Calculated properties

tetragonal Ca2As2O7 (No. 92)
functional: r²SCAN
unit-cell volume: 589.2 Å³
number of formula units Z: 4
volume per atom: 13.39 Å³